Calculated properties

When cubic LuMg(110) on a trigonal BaMg2Sb2(0001) substrate is calculated with r2SCAN+rVV10 with HSE06 band edges (remark: this method failed a lab check: a barrier's change between two metals on one substrate), the n-type Schottky barrier height is 0.14 eV and the p-type Schottky barrier height is 1.02 eV. We ran r2SCAN with HSE06 band edges on ScCu2Ga on CdZnTe2(001) (remark: this method failed its lab check) and found that its n-type Schottky barrier height is 0.52 eV and its p-type Schottky barrier height is 0.96 eV. When cubic MgAu(110) on a hexagonal WSe2(0001) substrate is calculated with r2SCAN+rVV10 with HSE06 band edges (remark: this method failed a lab check: a barrier's change between two metals on one substrate), the n-type Schottky barrier height is 0.41 eV and the p-type Schottky barrier height is 1.01 eV. We ran r2SCAN with HSE06 band edges on the interface between YAg and 4H-SiC(000-1) (remark: this method failed its lab check) and found that its n-type Schottky barrier height is 1.63 eV and its p-type Schottky barrier height is 1.51 eV. We ran r2SCAN+rVV10 with HSE06 band edges on α-Ga(001) on a trigonal Ge2Sb2Te5(0001) substrate (remark: this method failed a lab check: a barrier's change between two metals on one substrate) and found that its n-type Schottky barrier height is -0.10 eV and its p-type Schottky barrier height is 0.44 eV. We ran HSE06 on interfacial Ge occupying the Ga site at the Pd(001)/GaAs(001) contact (sheet concentration of 1.56×10¹⁴ atoms/cm²) (remark: an idealized interface; the same calculation in r2SCAN failed its lab check on Si and Ge) and found that its n-type Schottky barrier height is 0.74 eV and its ΦBp is 0.61 eV. We ran r2SCAN+rVV10 with HSE06 band edges on Hf-ended SrHfO3(010) (orthorhombic perovskite type) covered by Cr(110) and found that its n-type Schottky barrier height is 1.90 eV. We ran r2SCAN with HSE06 band edges on Y3Si5 on GaSb(001) (remark: this method failed a lab check: a barrier's change between two contacts on one III–V crystal; this method failed a lab check: a barrier's change between two nitrides or other such compounds on Si or Ge) and found that its n-type Schottky barrier height is 0.28 eV and its p-type Schottky barrier height is 0.26 eV.